DFT results

[r2SCAN] Ti₃Ni₄Sb₄ [#121]: average phonon frequency of the Ti atoms = 237 cm⁻¹, average phonon frequency of the Ni atoms = 212 cm⁻¹, average phonon frequency of the Sb atoms = 149 cm⁻¹
[r2SCAN] RhRuF₆ [#148]: average phonon frequency of the Rh atoms = 249 cm⁻¹, average phonon frequency of the Ru atoms = 255 cm⁻¹, average phonon frequency of the F atoms = 345 cm⁻¹
[r2SCAN] Y₄N₂Te₂S [#12]: average phonon frequency of the Y atoms = 162 cm⁻¹, average phonon frequency of the N atoms = 460 cm⁻¹, average phonon frequency of the Te atoms = 100 cm⁻¹, average phonon frequency of the S atoms = 224 cm⁻¹
[r2SCAN] BaScSe₂F [#123]: average phonon frequency of the Ba atoms = 75 cm⁻¹, average phonon frequency of the Sc atoms = 223 cm⁻¹, average phonon frequency of the Se atoms = 128 cm⁻¹, average phonon frequency of the F atoms = 239 cm⁻¹
[r²SCAN+rVV10] In₇S₁₀ [#155]: average phonon frequency of the In atoms = 122 cm⁻¹, average phonon frequency of the S atoms = 240 cm⁻¹
[r²SCAN+rVV10] β-HgS [F-43m]: DOS-weighted average phonon frequency ωav = 147 cm⁻¹, Debye characteristic temperature from the first moment of the phonon spectrum = 281 K, widest phononic band gap = 66 cm⁻¹, zero-point energy = 27.3 meV/atom, isochoric specific heat capacity (298 K) = 0.202 J g⁻¹ K⁻¹ [experiment: HgS (phase not stated): Debye temperature 152 K (calorimetric, extrapolated to 0 K)]
[r²SCAN+rVV10] As₂OS₂ [#1]: average phonon frequency of the As atoms = 181 cm⁻¹, average phonon frequency of the O atoms = 437 cm⁻¹, average phonon frequency of the S atoms = 224 cm⁻¹